PtLaSb (space group P6₃mc) by PBEsol -> volume 24 Å³/atom
Al₃NPAs (space group Imm2), +1% uniaxial strain along [010] by PBEsol -> volume 17 Å³/atom
YbPt3Ga2 (space group P6/mmm) by r2SCAN -> volume 18 Å³/atom
Pd₆Si (space group P4/mmm), at 6 GPa by GFN1-xTB (tight binding) -> volume 15 Å³/atom
Cs2MnICl6 (space group I4/mmm) by r2SCAN+U+rVV10 -> volume 33 Å³/atom
Sn₃Rh₂NiScLa₂ (space group Amm2) by r2SCAN -> volume 21 Å³/atom
AuPd₅Sc₂ (space group Pbam) by r2SCAN -> volume 16 Å³/atom
NbTaSi (space group Fmmm) by r2SCAN+SOC -> volume 16 Å³/atom